Calculated properties

Calculations on Ga₃Ir₄ScY₂ (space group P4̄m2, no. 115) with r²SCAN yield an ε′(633 nm) of 3.9 and an ε2 at 633 nm of 19.
With GGA-PBEsol, we obtain for Au₂Si₂Y (space group I4/mmm, no. 139) (+2.25% [110]/[001] shear strain) an electronic density of states near the Fermi level (within about 0.2 eV) of 0.236 states/eV per atom, a strain energy of 1.868 meV per atom and a shear stress of 1.478 GPa.
With GW (G0W0 from r²SCAN), we obtain for inverse spinel Mn₂NiO₄ (space group Imma, no. 74) a theoretical bandgap of 1.1 eV.
With r²SCAN, we obtain for NTa₂Zn₄ (space group P2/m, no. 10) a net magnetization of 0.0 μB per atom.
With r²SCANh, we obtain for O₁₁Te₄Y₂ (space group C2/c, no. 15) (remark: without LO-TO splitting) a highest Γ-point phonon frequency of 808 1/cm.
With r²SCAN, we obtain for IrO₄Rb (space group C2/c, no. 15) a cohesive energy with SOC of 4.08 eV per atom.
Calculations on Br₆NiRbTl (space group P312, no. 149) with r²SCAN+U+rVV10 yield a VBM-referenced center of mass of the occupied Ni 3d partial DOS of -3.21 eV, a Br 4p electron count per atom (filled states) of 5.4 and a VBM-referenced center of mass of the occupied Br 4p partial DOS of -1.34 eV.
Calculations on the TiSi₂(001) [Fddd]/CaMg₂As₂(101̄1) interface with r²SCAN+rVV10 yield a shortest distance across the interface of 2.52 Å and an interface dipole potential step ΔV of 0.660 eV.
With r²SCAN, we obtain for Na₃Np₂S₆Zr (space group C2/m, no. 12) a net magnetization of 0.0 μB per atom.
With MACE-MPA-0 (machine-learned potential), we obtain for Ag₄I₅Li (space group R3̄m, no. 166) a B0 of 29 GPa.
Calculations on Cr3FeCo4 (space group Pmm2) with PET-OMat-S (machine-learned potential) yield a volume of 11 Å^3/atom.
With r²SCAN+rVV10, we obtain for C₁₁H₉ClN₂ (space group P1̄, no. 2) an elastic tensor component C11 of 15.9 GPa, an elastic tensor component C12 of 6.1 GPa, an elastic tensor component C13 of 7.5 GPa, an elastic tensor component C22 of 28.1 GPa, an elastic tensor component C23 of 9.6 GPa and an elastic tensor component C33 of 28.7 GPa.
Calculations on B₃WY (space group P2₁/m, no. 11) with r²SCAN yield a worst-axis resistivity scaling figure of merit ρ0 × λ of 22.9 ×10⁻¹⁶ Ω m².
Calculations on CaF₄Sr (space group I4₁/amd, no. 141) with vdW-DF2 yield a heat of formation of -4.3 eV per atom.
With HSE, we obtain for a random alloy of CdSn0.9Si0.1P2 (space group I-42d) a theoretical band gap including spin-orbit coupling of 1.32 eV.
With r²SCAN + SOC, we obtain for free holes in CaF₆Sn (space group Fm3̄m, no. 225) (remark: The holes are so heavy that they may hop rather than move in bands, which the calculation assumes) a Seebeck coefficient α for a doping density of 1e+18/cm³ at 900 K of 904 uV/K, a Seebeck coefficient α for a doping density of 1e+19/cm³ at 900 K of 706 uV/K, a Seebeck coefficient α for a doping density of 1e+20/cm³ at 900 K of 508 uV/K and a Seebeck coefficient α for a doping density of 1e+21/cm³ at 900 K of 309 uV/K.
With r²SCAN, we obtain for FO₃SeTm (space group P2₁/c, no. 14) a Pugh's ratio B/G of 1.50, a longitudinal acoustic velocity of 4.62 km s⁻¹, a shear wave velocity of 2.74 km s⁻¹, a vm of 3.04 km s⁻¹, a Debye temperature of 385 K and a minimum lattice thermal conductivity of 1.0 W/mK.
Calculations on C₆H₁₈I₄N₂Pb (space group P2₁/c, no. 14) with r²SCAN+rVV10 yield a theoretical bandgap of 2.5 eV.
Calculations on O₃SrTa (space group P4/mbm, no. 127) with r²SCAN yield an interband ε2 at 0.5 eV of 0.85, an interband ε2 at 0.75 eV of 0.27, an interband ε2 at 1 eV of 0.11, an interband ε2 at 1.25 eV of 0.06, an interband ε2 at 1.5 eV of 0.04 and an interband ε2 at 2 eV of 0.15.
Calculations on C₄SiTaTi₂(112̄0) (space group P3m1, no. 156) (4.9 Å slab) with GGA-PBEsol yield a surface formation energy of 2.1 J/m^2.
Calculations on Ge₂NbTaTi₂ (space group P4̄m2, no. 115) with GGA-PBEsol yield a lowest q = 0 optical phonon frequency ν_opt (minus sign if imaginary) of 109.5 1/cm.
With r²SCAN, we obtain for LaPd2Al5 (space group Immm) a 400–700 nm absorption cross section per volume of a sphere in water in the small-particle limit of 14 μm²/μm³ and a 700–1350 nm absorption cross section per volume of a sphere in water in the small-particle limit of 6.0 μm²/μm³.
With r²SCAN+rVV10 with HSE06 band edges, we obtain for cubic ZnS(110) deposited on BaMoO₄(001) a valence band step from BaMoO₄ to ZnS of 2.50 eV and a conduction band step from BaMoO₄ to ZnS of 0.38 eV.
With r²SCAN with HSE06 band edges, we obtain for a hydrogen interstitial defect (Hᵢ) in RhS₃Sb (space group Pnma, no. 62) (in the growth environment that most promotes this defect) a defect formation energy at the valence band maximum (q = +1) of 0.47 eV and a defect formation energy at the valence band maximum (q = -1) of 2.62 eV.
With r²SCAN, we obtain for Ac₄CuLiO₈ (space group Cmmm, no. 65) an avg. Bader vol. (Li) of 4.2 Å3, an avg. Bader vol. (Cu) of 11.9 Å3, an avg. Bader vol. (Ac) of 21.5 Å3 and an avg. Bader vol. (O) of 15.1 Å3.
With PBEsol+DMFT at 600 K with a fixed double counting, we obtain for NiPd2 (space group P-3m1) (double counting: fixed, kelvin: 600) a share of the density of states projected onto magnetic ions at the poorer gap edge in dynamical mean-field theory (0 if there is no gap or a wide band sets it) of 0.00 %.
With HSE, we obtain for the gallium-magnesium pair (Ga_{Al}–Mg_{Al}) in sapphire (Al₂O₃) (remark: some electrons of Ga_Al–Mg_Al(-3) may be the host's own; some electrons of Ga_Al(-2) may be the host's own) a complex binding energy for (Ga_{Al}-Mg_{Al})³⁻ formed from Ga_{Al}²⁻ + Mg_{Al}¹⁻ (> 0 is attractive) of -0.73 eV.
Calculations on Ca₄HgPb₂ (space group R3̄m, no. 166) with PBEsol+D3(BJ) yield a theoretical bandgap of 0.0 eV.
Calculations on Ag3Au12Sn (space group P4/mmm) with r²SCAN yield an interband ε2 at 0.5 eV of 101, an interband ε2 at 0.75 eV of 41, an interband ε2 at 1 eV of 19, an interband ε2 at 1.25 eV of 12, an interband ε2 at 1.5 eV of 9.0 and an interband ε2 at 2 eV of 5.1.
With HSE, we obtain for monoclinic Mo₂O₈Zr(110) (space group C2/c, no. 15) (O termination above half a layer of Mo, O, O, 2 O and MoO, from the bulk band edges) a surface ionization potential of 10.7 eV.
With r²SCAN, we obtain for Ba₃GaN₃ (space group P6₃/m, no. 176) an energy separation ΔE to the next valence band of 0.01 eV.
Calculations on CuNi₃Si₂Sr₂ (space group P3m1, no. 156) with r²SCAN yield a temperature coefficient of resistance (TCR) at 300 K of 0.37 % per K, a 77 K resistivity of 1.5 μΩ-cm, a resistivity of a 8 nm nanowire along the most favorable of the three axes at 300 K of 13 μΩ-cm, a current-weighted average electron MFP ⟨ℓ⟩ at 300 K of 12 nm, a transport relaxation time τtr (Drude model, 300 K) of 17 fs and an electronic thermal conductivity from the Wiedemann–Franz law at 300 K of 68 W/mK.